Task: estimate the Boltzmann equation in r2SCAN, with Ga's mass set to 27 result for CuZn₂GaS₄ (I4̄2m) (temperature: 300, mass of: Ga, mass: 27.0).
Answer: average lattice thermal conductivity at room temperature (BTE, r2SCAN) with the atomic mass of one element changed 13.01 W/m·K, largest eigenvalue of κ_lat (r2SCAN, phonon BTE, T = 300 K, one element's mass altered) 13.48 W/m·K, smallest principal component of the lattice thermal conductivity tensor at room temperature from the Boltzmann transport equation with r²SCAN and a modified mass for one element 12.77 W/m·K, ratio of maximum to minimum directional lattice thermal conductivity at room temperature from the Boltzmann transport equation with r2SCAN and an altered atomic mass for one element 1.06, direction-averaged κL at room temperature without isotope scattering (r2SCAN phonon BTE, modified atomic mass for one element) 13.18 W/m·K and mean relative phonon linewidth at room temperature (BTE, r2SCAN, one element's mass changed) 2.27 %

Task: estimate the Boltzmann equation in r2SCAN, with Si's mass set to 72.6 result for chalcopyrite zinc silicon diphosphide (temperature: 300, mass of: Si, mass: 72.6).
Answer: average lattice thermal conductivity at room temperature (BTE, r2SCAN) with the atomic mass of one element changed 41.77 W/m·K, largest eigenvalue of κ_lat (r2SCAN, phonon BTE, T = 300 K, one element's mass altered) 42.24 W/m·K, smallest principal component of the lattice thermal conductivity tensor at room temperature from the Boltzmann transport equation with r²SCAN and a modified mass for one element 41.54 W/m·K, ratio of maximum to minimum directional lattice thermal conductivity at room temperature from the Boltzmann transport equation with r2SCAN and an altered atomic mass for one element 1.02, direction-averaged κL at room temperature without isotope scattering (r2SCAN phonon BTE, modified atomic mass for one element) 43.73 W/m·K and mean relative phonon linewidth at room temperature (BTE, r2SCAN, one element's mass changed) 0.82 %